crystal, space group, theory, result
ScMoO4Cl, P4/nmm, DFT (r2SCAN), unit cell volume (Z = 2) 249.8 Å³
KRbY2Cd2As4, Cm, PET-OMAD-S+D3(BJ) (machine-learned potential), unit cell volume 503.3 Å³; number of formula units Z 2
Ge3SiO8, Pmmm, MACE-MPA-0+D3(BJ) (machine-learned potential), unit cell volume 109.5 Å³; number of formula units Z 1
Ag2Cr3Se5STe, P31m, MACE-MPA-0 (machine-learned potential), cell volume V 236.6 Å³; number of formula units Z 1; volume per atom 19.71 Å³
Ga2SbAs, Pmn21, r²SCAN+rVV10, conventional cell volume 202.9 Å³; number of formula units Z 2
ordered Hf0.5Zr0.5O2, Pc, PET-MAD-S 1.6 (machine-learned potential), unit cell volume (12 atoms) 135.0 Å³
ScCo2, Fd-3m, DFT (PBE), unit-cell volume (Z = 8) 327.1 Å³
SrY2Si3O10, P-1, r²SCAN+rVV10, conventional cell volume 406.1 Å³; number of atoms in the cell 32
ordered Ba0.75Sr0.25O, Pm-3m, DFT (r2SCAN), unit cell volume (8 atoms) 163.0 Å³; volume per atom 20.37 Å³
ZrSSe, P3m1, DFT-LDA, unit cell volume 67.01 Å³; number of formula units Z 1; volume per atom 22.34 Å³
BaTiO3, Amm2, MACE-MPA-0+D3(BJ) (machine-learned potential), cell volume V 130.9 Å³; number of formula units Z 2
AgGaNb2S5, Pmn21, r²SCAN+rVV10, cell volume 340.2 Å³; number of formula units Z 2